Simulation summary

Compound & Space group & Method & Result \\
\hline
CsAuC2 & P4/mmm & r2SCAN+rVV10 & cell volume (4 atoms) 115.3 Å³ \\
monoclinic Pd$_5$Si & C2/m, #12 & r2SCAN meta-GGA & cell volume 349.2 Å³; number of formula units Z 4 \\
triclinic BeZnSi$_2$As$_4$ & P1, #1 & r2SCAN meta-GGA & conventional cell volume (Z = 3) 484.6 Å³; volume per atom 20.19 Å³ \\
Au & - & HISS & cell volume (4 atoms) 70.05 Å³ \\
tetragonal Mg$_2$Ir$_4$InGe$_3$ & P-4m2, #115 & HSEsol & cell volume (Z = 1) 171.8 Å³ \\
6R-PbI2 & R-3m & r2SCAN+rVV10 & volume of the conventional unit cell (hexagonal axes) 383.3 Å³; number of formula units Z 3 \\
Tl2PbInCl5 & C2 & optB86b-vdW & unit cell volume 531.2 Å³; number of formula units Z 2 \\
orthorhombic SrPbIr$_2$O$_6$ & Pmn2$_1$, #31 & DFT (PBE) & unit-cell volume 254.1 Å³; number of formula units Z 2 \\
rhombohedral MgCdTe$_2$ & R3m, #160 & PET-OMAD-S (machine-learned potential) & cell volume V (hexagonal axes) 405.3 Å³; number of formula units Z 3 \\
orthorhombic Li$_{13}$I$_{17}$ & Fmm2, #42 & r2SCAN+D4 & unit cell volume (Z = 4) 3604 Å³ \\
tetragonal Rb$_2$EuCl$_4$ & I4/mmm, #139 & r2SCAN+rVV10 & volume of the conventional unit cell (Z = 2) 501.1 Å³ \\
artroeite (H$_2$PbAlO$_2$F$_3$) & - & r2SCAN meta-GGA & unit cell volume (18 atoms) 198.2 Å³ \\